First-principles data

When a Zr-on-Ca antisite in Ca2ZrO4 (space group Pbam) is calculated with r2SCAN with HSE06 band edges (remark: further charges may be stable), the (+/2+) level relative to the valence band maximum is 4.47 eV and the (+/2+) level's depth below the conduction band minimum is 0.99 eV.
When Pb4Re6O19 (space group I23) is calculated with a learned potential, quasi-harmonic to first order, on a structure that the potential relaxed and DFT didn't, the orientationally averaged coefficient of linear thermal expansion α at 300 K from a machine-learned interatomic potential is 7.1 ppm/°C, the average linear CTE (300–1000 K, MLIP) is 8.1 ppm/°C, the Grüneisen γ (300 K, ML potential) is 1.14, the α_V K_T (300 K, ML potential) is 2.74 MPa/K, the a-axis CTE at 300 K (MLIP) is 7.1 ppm/°C and the coefficient of thermal expansion in the b direction at 300 K calculated with a machine learning interatomic potential is 7.1 ppm/°C.
We ran r2SCAN+U on MnSeO3 (space group P2_1/c) and found that its Mn 3d electron count per atom (filled states) is 5.2, its mean energy of the filled manganese 3d states measured from the valence band edge is -2.13 eV, its Se 4p electron count per atom (filled states) is 2.1, its mean energy of the filled selenium 4p states measured from the valence band edge is -5.65 eV, its O 2p electron count per atom (filled states) is 5.0 and its mean energy of the filled oxygen 2p states measured from the valence band edge is -3.66 eV.
We ran r²SCAN on Hf3TaRh2 (space group P4/mmm) and found that its intensity reflection coefficient at 450 nm is 42 %, its intensity reflection coefficient at 550 nm is 52 %, its intensity reflection coefficient at 633 nm is 64 % and its intensity reflection coefficient at 650 nm is 66 %.
We ran r²SCAN on rutile WO2 (space group P42/mnm) (-0.5% biaxial strain in the (100) plane) and found that its lattice parameter c is 2.659 Å, its ρ is 10.92 g/cc, its mean nearest-neighbour (NN) spacing is 1.964 Å, its shortest W nearest-neighbour distance is 1.964 Å, its d_max from W to its first coordination shell is 2.041 Å and its perpendicular strain ε_⊥ along the (100) normal is 0.546 %. Experiment gives unstrained WO2 (P21/c) a density of 11.05 g/cm³.
When Na3In3Se2S4 (space group C2/m) is calculated with GGA-PBEsol, the V/N is 21.9 Å3/atom.
When In6AlP6Sb (space group R3m) is calculated with PBEsol0, the calculated bandgap energy is 0.87 eV.
When Au2CdSiS2Se2 (space group C2) is calculated with DFT-LDA, the CBM effective mass is 0.17 m0.
We ran r²SCAN on Mn3Ga4 (space group C2/m) and found that its G-modulus is 55.7 GPa, its E-modulus is 135 GPa, its Poisson's ratio (μ) is 0.22, its ρ is 6.95 g/cc, its K is 79.4 GPa and its universal anisotropy index A^U is 0.19.
We ran r²SCAN on K2MoO3S (space group C2/m) and found that its size of the S NMR quadrupolar coupling C_Q is 7.97 MHz and its highest zero-field quadrupole resonance frequency of the S nuclei is 4.00 MHz.
We ran r²SCAN on Sr3CaBi2O9 (space group P-1) and found that its CBM effective mass is 0.83 m0.
When LiCdCoF6 (space group C2/c) is calculated with r2SCAN+U, the E_hull is 9 meV per atom and the ρ is 4.54 g/cc.
We ran HSE06 with spin–orbit coupling on Ba2InSbSe5 (space group Cmc2_1) and found that its intrinsic S_aa(900 K) is -414 μV/K, its S_b (undoped, 900 K) is -286 μV/K and its Seebeck tensor component S_cc at 900 K without doping is 353 μV/K.
We ran r2SCAN and r2SCAN+rVV10 on Cs2PbCl6 (space group Fm-3m) and found that its ε_inf is 3.16, its vibrational part of the static dielectric constant is 2.34, its refractive index (RI) is 1.78, its birefringence magnitude is 0.000, its optical reflectivity at photon energies below E_g is 0.079 and its electronic polarizability α_e is 27.8 Å³ per formula unit.
We ran r²SCAN on CaLaPd5Ga2 (space group P4/mmm) and found that its second-order elastic constant C11 is 138 GPa, its second-order elastic constant C12 is 74.0 GPa, its second-order elastic constant C13 is 86.1 GPa, its second-order elastic constant C33 is 146 GPa, its second-order elastic constant C44 is 45.6 GPa and its second-order elastic constant C66 is 35.2 GPa.
We ran GGA-PBEsol on LaCoGe (space group P4/nmm) (-1.5% biaxial strain in the (001) plane) and found that its density of states within about 0.2 eV of the Fermi energy is 0.571 states/eV per atom, its spin polarisation of the electronic states near the Fermi level is 37.66 %, its maximum site-projected spin moment is 0.380 μ_B, its magnetocrystalline anisotropy energy (positive for an easy axis) is -0.017 meV per atom, its magnetocrystalline anisotropy energy per unit volume (positive values favor an easy axis) is -0.137 MJ/m³ and its orbital moment of the most magnetic element is 0.016 μ_B.